Computed values

When hexagonal VSn2 (No. 180) is calculated with HSE06 (remark: other calculations of this phase find no net moment), the magnetic moment per formula unit is 1.02 μB. When monoclinic BiFeSiO5 (No. 15) is calculated with HSE06, the total magnetic moment is 0.00 μB per formula unit. When trigonal CeGdNi2As2 (No. 164) is calculated with r2SCAN, the net moment per formula unit is 8.13 μB. We ran r2SCAN on trigonal BaTi(PO4)2 (No. 164) and found that its total magnetic moment is 0.00 μB per formula unit. When orthorhombic Bi2Fe4O9 (No. 55) is calculated with rVV10 (remark: in its own antiferromagnetic order), the magnetic moment is 0.00 μB per formula unit. When monoclinic La3Re2O10 (No. 12) is calculated with r2SCAN, the magnetic moment per formula unit is 0.00 μB. When alpha-NaMnO2 (No. 12) is calculated with PBE, the total magnetic moment is 0.00 μB/formula unit. When hexagonal WSe2 (No. 194) is calculated with HSE06+D3, the magnetic moment is 0.00 μB/formula unit.